DFT results

revPBE0+SOC predicts that HfGe$_{3}$Si$_{2}$N$_{8}$ (R3m) has a calculated energy band gap of 3.70 eV.
DFT (PBEsol) gives Ti$_{3}$MoAl$_{2}$ (P4/mmm) (at 6 GPa) a calculated energy band gap of 0.00 eV.
DFT (r2SCAN) predicts that MgHgSi2As4 (Fmm2) has a calculated energy band gap of 0.21 eV.
PBE0 gives SrCaW$_{2}$O$_{8}$ (C2/m) a calculated energy band gap of 7.33 eV.
hybrid DFT (HSE06) predicts that AgPuRuO$_{6}$ (C2/c) has a calculated energy band gap of 1.29 eV.
PBEsol+DMFT predicts that ordered W$_{0.25}$Mo$_{0.75}$ (Fm$\bar{3}$m) has a calculated energy band gap of 0.00 eV.
hybrid DFT (HSE06) gives Ca$_{4}$Ta$_{2}$O$_{9}$ (P6$_{3}$/m) a calculated energy band gap of 6.16 eV.
hybrid DFT (HSE06) gives C$_{7}$H$_{14}$N$_{4}$O$_{3}$ (P$\bar{1}$) a calculated energy band gap of 4.34 eV.
hybrid DFT (HSE06) gives Ag$_{2}$OF$_{3}$ (P$\bar{1}$) a calculated energy band gap of 1.80 eV.
r2SCAN+rVV10 gives CaZrN$_{2}$ (R$\bar{3}$m) a calculated energy band gap of 0.80 eV.
hybrid DFT (HSE06) predicts that InBr$_{2}$Cl (Cm) has a calculated energy band gap of 3.90 eV.
DFT (r2SCAN) predicts that La$_{3}$Fe$_{2}$N$_{6}$ (I4/mmm) has a calculated energy band gap of 0.00 eV.
evGW0 gives SrAl2Se4 (Cccm) a calculated energy band gap of 4.96 eV.
HISS predicts that a 2D sheet of Pd$_{2}$S$_{3}$ (Pmmn) (2 layers) has a calculated energy band gap of 1.81 eV.
DFT (PBEsol) gives CoTi2Se4 (C2/m) a calculated energy band gap of 0.00 eV.
hybrid DFT (HSE06) gives Mn2Fe2Co2SnSi (P-4m2) a calculated energy band gap of 0.00 eV.